orthorhombic cesium sodium zirconium sulfide (CsNaZrS₃) (Cmcm) / r2SCAN+rVV10 / effective mass of electrons along the crystallographic c axis 0.36 m₀ / effective electron mass in the a direction 0.62 m₀ / conduction-band effective mass along b 7.4 m₀
Y₂Si₃O₃N₄ melilite / r2SCAN / electron effective mass in the ab plane 0.72 m₀ / effective mass of electrons along the crystallographic c axis 0.80 m₀
BaCeCrN4 (P21/m) / r2SCAN / conduction-band effective mass along b 7.7 m₀ / effective mass of electrons at an angle of 19° to [101̄] 9.7 m₀
orthorhombic SnBaSi₂O₆ (Cmcm) / r2SCAN / effective electron mass in the a direction 0.61 m₀ / effective mass of electrons along the crystallographic c axis 0.68 m₀ / conduction-band effective mass along b 1.8 m₀
tetragonal Y₂VO₈As (I4̄m2) / r2SCAN / electron effective mass in the ab plane 2.3 m₀ / effective mass of electrons along the crystallographic c axis 3.0 m₀
trigonal lithium thallium strontium fluoride (LiTlSrF₆) (P312) / r2SCAN / electron effective mass in the ab plane 0.84 m₀ / effective mass of electrons along the crystallographic c axis 0.92 m₀
orthorhombic magnesium thorium nitride (MgThN₂) (Pnma) / r2SCAN / conduction-band effective mass along b 0.45 m₀ / effective mass of electrons along the crystallographic c axis 0.54 m₀ / effective electron mass in the a direction 0.89 m₀
monoclinic lead americium fluoride (PbAmF₇) (P2₁) / r2SCAN / conduction-band effective mass along b 0.86 m₀ / effective mass of electrons at an angle of 8° to [101̄] 1.0 m₀ / effective mass of electrons at an angle of 9° to [101] 1.1 m₀
rhombohedral CdHfB₂O₆ (R3̄) / r2SCAN / electron effective mass in the ab plane 0.58 m₀ / effective mass of electrons along the crystallographic c axis 0.65 m₀
NaLi2AcBi2 (P-3m1) / r2SCAN+rVV10 / electron effective mass in the ab plane 0.34 m₀ / effective mass of electrons along the crystallographic c axis 1.3 m₀
tetragonal V₅CdTl₄O₁₅Cl (P4) / r2SCAN / electron effective mass in the ab plane 6.8 m₀
trigonal rubidium sodium technetium bromide (RbNaTcBr₆) (P3̄1c) / r2SCAN+rVV10 / electron effective mass in the ab plane 9.6 m₀ / effective mass of electrons along the crystallographic c axis 24 m₀
monoclinic NpK₂GeSe₄ (P2/m) / r2SCAN+rVV10 / conduction-band effective mass along b 3.9 m₀ / electron effective mass at 4° from the a axis 35 m₀
tetragonal ThLiAsO (P4/nmm) / r2SCAN / electron effective mass in the ab plane 0.28 m₀ / effective mass of electrons along the crystallographic c axis 16 m₀
orthorhombic ordered Hg₀.₅Cd₀.₅Te (Pnma) / r2SCAN+rVV10 / conduction-band effective mass along b 0.11 m₀ / effective electron mass in the a direction 0.18 m₀ / effective mass of electrons along the crystallographic c axis 0.24 m₀
orthorhombic Rb₃Cl₂F (Immm) / r2SCAN+rVV10 / conduction-band effective mass along b 0.44 m₀ / effective mass of electrons along the crystallographic c axis 0.46 m₀ / effective electron mass in the a direction 0.47 m₀